{"formula": "A15 V3Al", "xc": "DFT (PBEsol)", "average volume per atom [Å3/atom]": 13}